{"compound": "Sr2InSbTe5", "space_group": "Cmc2_1", "method": "r2SCAN+rVV10 shifted to the HSE06 gap", "refractive index extrapolated to infinite wavelength": 3.33, "ion-clamped dielectric constant": 11.1, "589 nm refractive index": 5.01, "long-wavelength birefringence": 0.402, "optical anisotropy Δn (589 nm)": 2.561, "photon energy at which the direct absorption coefficient reaches 1 μm⁻¹ [eV]": 1.71}
{"compound": "C14H10Br2Cu2N4", "space_group": "C2/c", "method": "r2SCAN+rVV10 shifted to the HSE06 gap", "refractive index extrapolated to infinite wavelength": 2.06, "ion-clamped dielectric constant": 4.25, "589 nm refractive index": 1.77, "long-wavelength birefringence": 0.596, "optical anisotropy Δn (589 nm)": 0.731, "photon energy at which the direct absorption coefficient reaches 1 μm⁻¹ [eV]": 1.71}
{"compound": "PbZnSn2Cl8", "space_group": "P-1", "method": "r2SCAN shifted to the HSE06 gap + spin-orbit coupling", "refractive index extrapolated to infinite wavelength": 2.16, "ion-clamped dielectric constant": 4.65, "589 nm refractive index": 2.26, "long-wavelength birefringence": 0.138, "optical anisotropy Δn (589 nm)": 0.176, "reciprocal dispersive power": 14}
{"compound": "Cs2OSeCl4", "space_group": "Cmcm", "method": "r2SCAN+rVV10 shifted to the HSE06 gap", "refractive index extrapolated to infinite wavelength": 1.87, "ion-clamped dielectric constant": 3.51, "589 nm refractive index": 1.95, "long-wavelength birefringence": 0.264, "optical anisotropy Δn (589 nm)": 0.330, "reciprocal dispersive power": 15}